VMo2N3 [P63mc, no. 186] was studied in r²SCAN, where its cell volume V equals 114.0 Å³, its number of formula units Z equals 2 and its volume per atom equals 9.500 Å³.

Within PET-OMAD-S (machine-learned potential), HgCdSe2 [P3m1, no. 156] is found to have a cell volume V of 227.9 Å³, a number of formula units Z of 2 and a volume per atom of 28.48 Å³.

Within r²SCAN, LiSrGaAs2 [Cmme] is found to have a cell volume V (20 atoms) of 445.2 Å³.

Ag2CdSiSe2Te2 [Pc, no. 7] was studied in PET-OMat-S (machine-learned potential), where its cell volume V equals 469.1 Å³ and its number of atoms in the cell equals 16.